* C16H14IN3S2 (P1): rVV10 cell volume V 400.6 Å³, number of atoms in the cell 36
* wurtzite GaN: DFT (PBE) cell volume V (Z = 2) 47.19 Å³
* Zr-Rh-Ga compound ZrRh2Ga (Fm-3m): r2SCAN meta-GGA cell volume V (16 atoms) 249.2 Å³
* Na4GeO4 (P-1): r2SCAN meta-GGA cell volume V (Z = 2) 241.7 Å³
* barium zinc oxide BaZnO2 (P3_121): r2SCAN meta-GGA cell volume V (Z = 3) 201.5 Å³
* keatite SiO2: r2SCAN meta-GGA cell volume V (Z = 12) 489.6 Å³
* Ga4In2AsP3Sb2 (C2): DFT (PBEsol) cell volume V (24 atoms) 597.6 Å³, volume per atom 24.90 Å³
* Bi4Ti3O12 (C2/m): DFT (PBE) cell volume V (Z = 2) 510.6 Å³
* Mg3S2Se (P3m1): r2SCAN meta-GGA cell volume V (12 atoms) 286.2 Å³, volume per atom 23.85 Å³
* Rb2BaAu4 (I-42d): r2SCAN meta-GGA cell volume V (28 atoms) 982.2 Å³
* CuTaS3 (Cmcm): rev-vdW-DF2 cell volume V (20 atoms) 345.6 Å³
* lithium zinc niobium nitride Li5ZnNbN4 (Pmmn): r2SCAN meta-GGA cell volume V (22 atoms) 224.2 Å³